Simulation summary

At the r2SCAN level, Ca3AlGa2Si2NbO14 (space group C2) shows an average nearest-neighbor distance around Al (CN = 4) of 1.771 angstrom and an average nearest-neighbor distance around Ga (CN = 4) of 1.844 angstrom.